According to DFT-PBE, hexagonal Ta₃AlC₂ (P6₃/mmc) has a magnetic moment per formula unit of 0.00 μB.
According to r2SCAN+rVV10, C12H24MnN10O8 (P-1) has a magnetic moment per formula unit of 5.00 μB.
According to DFT-PBEsol, Fe2CoNi9 (P4/mmm) has a magnetic moment per formula unit of 12.51 μB.
At the DFT-HSE06 level, orthorhombic RbV₂O₅ (Pmmn) (remark: another spin order may be lower) shows a magnetic moment per formula unit of 1.00 μB.
According to r2SCAN+rVV10, tetragonal ZnGa₂GeN₄ (I4̄) has a magnetic moment per formula unit of 0.00 μB.
At the r2SCAN+U level, monoclinic Cs₅NiO₄ (P2₁/c) (remark: the magnetic order is undecided) shows a magnetic moment per formula unit of 1.5 μB.
At the DFT-r2SCAN level, tetragonal FeCrGeSe₄ (P4₁22) shows a magnetic moment per formula unit of 6.2 μB.
At the DFT-PBE level, hexagonal BaAuTl (P6̄2m) shows a magnetic moment per formula unit of 0.00 μB.
According to PBEsol+SOC, monoclinic ZrTiI₅Br (Cm) (remark: doubtful: the k-mesh, or the interpolation on it, may be too coarse; another spin order may be lower) has a magnetic moment per formula unit of 0.80 μB.
At the DFT-r2SCAN level, quadruple perovskite YCu₃Mn₄O₁₂ shows a magnetic moment per formula unit of 10.0 μB.
At the DFT-r2SCAN level, orthorhombic KVF₄ (Pmmn) shows a magnetic moment per formula unit of 0.00 μB.
According to DFT-r2SCAN, orthorhombic RbCuHfSeS₂ (Cmcm) has a magnetic moment per formula unit of 0.00 μB.